First-principles data

formula & space group & case & theory & remark & result \\
\hline
CuAlTe2(001) on top of InP(100), coincidence cell 2 & - & - & r²SCAN+rVV10 & - & shortest distance across 2.23 Å \\
CuInLa2S5 & Cmc2_1 & temperature: 300 K & DFT (r2SCAN) & - & lattice thermal conductivity 2.0 W/(m K); isotopically pure lattice thermal conductivity 2.0 W/(m K); lattice thermal conductivity in 100 nm grains 1.5 W/(m K); lattice thermal diffusivity 1.1 mm²/s; isochoric heat capacity 1.80 MJ/(m³ K); heat capacity weighted anharmonic linewidth percent of frequency 4.0 \\
Co3Ir3Ta2 & Pmmm & - & DFT (r2SCAN) & - & states at the Fermi level 0.57 per eV per atom \\
Mg2Sr2Zn15 & R-3m & - & DFT (r2SCAN) & metallic, and in good metals electrons carry most of the heat & bulk over shear modulus 1.61; longitudinal sound speed 4.44 km/s; transverse sound speed 2.59 km/s; mean sound speed 2.87 km/s; Debye temperature 331 K; minimum lattice thermal conductivity 0.80 W/(m K) \\
N8Ru3Sr8 & C2/m & - & DFT (r2SCAN) & - & shear modulus 34.9 GPa; Young's modulus 89.5 GPa; Poisson ratio 0.28; density 5.04 g/cm³; hydrostatic bulk modulus 66.9 GPa; universal anisotropy index 0.40 \\
Li3RhO3 & R-3 & - & DFT (r2SCAN) & - & energy above hull 33 meV/atom; cohesive energy 4.30 eV/atom; density 4.56 g/cm³ \\
Fm-3m Ca(110) on Im-3m Mo(110), fit 2 & - & - & r²SCAN+rVV10 & - & work of separation 1.93 J/m²; shortest distance across 2.69 Å; contact potential -1.73 eV \\
Ag2CdGa2S8Zn3 & P1 & missing Ga atom (v(Ga)), crystallographic site 1a located at 0.49, 0.34, 1.0 & r²SCAN with HSE06 band edges & - & transition level above valence band (+2/+1) 0.36 eV; transition level below conduction band (+2/+1) 2.30 eV; transition level above valence band (+1/0) 0.91 eV; transition level below conduction band (+1/0) 1.76 eV; transition level above valence band (0/-1) 1.06 eV; transition level below conduction band (0/-1) 1.60 eV \\